Simulation summary

Task: estimate the DFT (r2SCAN) result for lanthanum zinc oxide (La$_2$ZnO$_4$) (Pnma) (T = 600 K).
Answer: third- to second-order force ratio F$_3$/F$_2$ in percent at classical thermal displacements 25, percent 4-phonon contribution to τ⁻¹ of heat-carrying phonons 13 and coherence contribution to lattice thermal conductivity in percent 25